Task: estimate the r²SCAN+rVV10 result for Mg$_2$Te$_3$Zn [Cmc2$_1$].
Answer: unit cell volume (Z = 4) 758.6 Å³ and volume per atom 31.61 Å³